Calculated properties

## NiCo7 (P-6m2)
MACE-MPA-0 (machine-learned potential) results
G_H: 98.01 GPa
Hill Young's modulus E_H: 254.1 GPa
elastic stiffness constant C11: 348.9 GPa
elastic stiffness constant C12: 155.0 GPa
elastic stiffness constant C13: 113.5 GPa
elastic stiffness constant C33: 407.1 GPa

## Hg5Mg2S7 (R3m)
DFT-PBEsol results
G_H: 16.08 GPa
Hill Young's modulus E_H: 44.23 GPa
elastic stiffness constant C11: 87.91 GPa
elastic stiffness constant C12: 49.66 GPa
elastic stiffness constant C13: 42.01 GPa
elastic stiffness constant C33: 88.49 GPa

## Ba2WO5 (C2/c)
DFT-PBEsol results
G_H: 40.46 GPa
Hill Young's modulus E_H: 105.4 GPa
maximum phonon frequency at Γ (simulation cell): 827.7 cm-1
Poisson's ratio (Voigt–Reuss–Hill average): 0.302
aggregate compressional wave velocity V_P: 4.532 km s⁻¹
transverse sound velocity v_t of the polycrystalline aggregate: 2.412 km s⁻¹

## AlHfS2 (R-3m), in the HfInS2 lattice
DFT (r2SCAN) results
remark: doubtful: a control may not isolate what it is meant to, or may not be quite as described
G_H: 17.90 GPa
Hill Young's modulus E_H: 37.59 GPa
elastic stiffness constant C44: 9.34 GPa